Calculated properties

Within WC, a sheet of Bi2Te2O is found to have a computed smallest direct gap of 1.262 eV.
Within HSE06, w-indium nitride is found to have a computed smallest direct gap of 0.729 eV. In experiments on InN (P63mc), the band gap is 0.7 eV (300 K, direct).
rutile GeO2 [P42/mnm] (+3% biaxial strain in the (001) plane, other dimensions held) was studied in PBEsol, where its computed smallest direct gap equals 1.092 eV. As measured, unstrained GeO2 (rutile, P42/mnm) has an optical gap of 5.35 eV (direct-allowed transition).
Within HSE06@PBE, rhombohedral NaTaN2 [R-3m] (biaxially strained by -2.4% in the (11-20) plane) is found to have a computed smallest direct gap of 2.940 eV.
rock salt barium telluride [Fm-3m] (biaxially strained by +1% in the (001) plane) was studied in HSEsol, where its computed smallest direct gap equals 2.622 eV.
Within PBEsol, monoclinic InAl3B2N6 [Cm] is found to have a computed smallest direct gap of 1.034 eV.
rock-salt MgSe [Fm-3m] was studied in PBEsol+D3(BJ), where its computed smallest direct gap equals 2.762 eV. In the lab, MgSe (zinc blende, F-43m) shows a band gap of 4.05 eV (300 K).
Within LAK, NaLi2Sb [Fm-3m] (at 2.5 GPa) is found to have a computed smallest direct gap of 2.979 eV.